CmIr2P2 (space group P4/nmm) by r²SCAN -> ΔEf with SOC -1.014 eV per atom, total DOS at the Fermi energy calculated with SOC 0.37 per eV per atom